Simulation summary

Bi7Cl8O8Pb [Pmm2] by HSE06+D3 => theoretical VBM–CBM gap 1.5 eV
TbS2 [P21/c], electrons by r2SCAN with spin–orbit coupling (remark: The undoped crystal's own electrons and holes change the coefficient by 10 μV/K or more up to 10¹⁸ per cm³ at 600 K and up to 10¹⁹ at 900 K, and the second set's often at heavier doping and lower temperature too. Those values hang on the gap, and on giving electrons and holes the same relaxation time. r2SCAN usually makes a gap too narrow. In the DFT code and without spin-orbit coupling, HSE06 gives these bands a gap of 1.06 eV) => 600 K Seebeck coefficient when doped to 1e+18 carriers per cubic centimeter -440 μV/K, 600 K Seebeck coefficient when doped to 1e+19 carriers per cubic centimeter -265 μV/K, 600 K Seebeck coefficient when doped to 1e+20 carriers per cubic centimeter -101 μV/K
SrMgF4 [Cmc21] by DFT-r2SCAN => ρ_calc 3.92 g/cm^3, formation energy ΔEcp relative to the most competing phases 18 meV atom⁻¹, cohesive energy of the solid 5.19 eV atom⁻¹; vs measured: SrMgF4 (Cmcm): density 3.9 g/cm³ (X-ray density, X-ray powder diffraction)
AgSn2 [R-3m] by DFT-HSE06 (remark: doubtful) => mean magnitude of the group velocity on the Fermi surface 10.67 10⁵ m/s
ordered Ga0.875Al0.125P [F-43m], magnesium on the aluminum site, in the growth limit that most favours this defect by r2SCAN with HSE06 band edges => defect formation energy of the 0 charge state for EF at the valence band edge 1.54 eV, defect formation energy of the -1 charge state for EF at the valence band edge 1.61 eV
Ti2TaAlC2 (titanium tantalum aluminum carbide) [P63/mmc] by DFT-r2SCAN => R at λ = 450 nm 48 %, R at λ = 550 nm 48 %, R at λ = 633 nm 51 %, R at λ = 650 nm 53 %
VNi9Sn2 [P4/mmm] by DFT-r2SCAN => DOS at the Fermi level (SOC included) 0.39 per eV per atom
Y2Pd3GaGe4 (yttrium palladium gallium germanide) [P-4m2] by DFT-r2SCAN => density of states at the Fermi energy 0.23 per eV per atom
BaAgSn [P4/nmm] by SevenNet-l3i5 (machine-learned potential) => formation energy per atom -0.5 eV atom⁻¹
Fe4Ni5 [I4/mmm] by DFT-r2SCAN => nearest-neighbour Fe–Ni distance 2.46 Å
Ca3NdSe3TbTe2 [R3m] by r2SCAN+rVV10, for the best-conducting or the mean polarisation (remark: above a zero of ε1 at 0.23 eV that is too damped to count) => lowest plasmon energy for the most conductive or the average polarisation 1.68 eV
Zr-Rh-Cu compound ZrRh2Cu [P4/mmm] by DFT-PBEsol (remark: without LO-TO splitting) => highest Γ-point phonon frequency 225 cm⁻¹
full-Heusler GeMnRu2 by DFT-r2SCAN => formation energy per atom -0.4 eV atom⁻¹
Al2As2In2NP [Amm2] by DFT (LDA) (remark: doubtful: it includes the strain energy of another functional's geometry) => enthalpy of mixing ΔH_mix from the Amm2 end members Al4NPAs2 and In4NPAs2 -19.36 meV atom⁻¹
NiCo5O12 (nickel cobalt oxide) [P-1], absolute temperature 600 K by r2SCAN+U+rVV10 => third-order force as a percentage of the second-order force for classical thermal displacements 17, percentage contribution of four-phonon processes to the scattering of heat-carrying phonons 9
Hf-Co compound Hf5Co2 [C2/c] by DFT-r2SCAN => 5d-projected electron count per Hf site in the occupied bands 3.1, normalized first moment of the occupied Hf 5d projected density of states about EF -2.03 eV, 3d-projected electron count per Co site in the occupied bands 7.9, normalized first moment of the occupied Co 3d projected density of states about EF -2.16 eV